Simulation summary

1. Nb6BC3 (No. 38): PET-OMAD-S (machine-learned potential) volume of the conventional unit cell 237.6 Å³, number of formula units Z 2
2. Be2SSe (I-42d): DFT (PBEsol) unit cell volume 247.9 Å³, number of atoms in the cell 16
3. NiPdGe (No. 189): r2SCAN meta-GGA unit-cell volume 121.7 Å³, number of atoms in the cell 9, volume per atom 13.52 Å³
4. SiSnO4 (Cmmm): RPBE unit-cell volume (12 atoms) 125.0 Å³, volume per atom 10.42 Å³